Computed values

Within revTPSS, BaYCu2Pb2 (P-3m1) is found to have a volume of the unit cell of 154.6 Å³ and a number of atoms in the cell of 6.
Within r²SCAN+rVV10, manganese disulphide (Pa-3) is found to have a volume of the unit cell (Z = 4) of 167.2 Å³.
GeSbTe3 (R-3) was studied in vdW-DF-cx, where its volume of the unit cell (hexagonal axes, 30 atoms) equals 945.0 Å³.
Within DFT-r2SCAN, SrIn3 (P63/mmc) is found to have a volume of the unit cell (8 atoms) of 231.4 Å³ and a volume per atom of 28.92 Å³.
γ-In2S3 (P-3m1) was studied in r²SCAN+rVV10, where its volume of the unit cell (5 atoms) equals 113.3 Å³.
Within r²SCAN+rVV10, Cs3LaBr6 (P21/c) is found to have a volume of the unit cell (20 atoms) of 881.2 Å³.
Sn5CdSe6 (C2/m) was studied in PET-MAD-S 1.6 (machine-learned potential), where its volume of the unit cell (24 atoms) equals 641.7 Å³.
KSn2H (P3m1) was studied in r²SCAN+rVV10, where its volume of the unit cell (Z = 1) equals 111.2 Å³.
Hg3Se2Te (P31m) was studied in Stillinger-Weber (force field), where its volume of the unit cell equals 358.8 Å³ and its number of formula units Z equals 2.
NaSrSb (F-43m) was studied in DFT-r2SCAN, where its volume of the unit cell (Z = 4) equals 445.3 Å³.
ZrNbTiN3 (P-3m1) was studied in DFT-r2SCAN, where its volume of the unit cell equals 128.6 Å³, its number of atoms in the cell equals 12 and its volume per atom equals 10.72 Å³.
Within DFT-r2SCAN, GeO2 (Cc) is found to have a volume of the unit cell of 387.6 Å³ and a number of formula units Z of 8.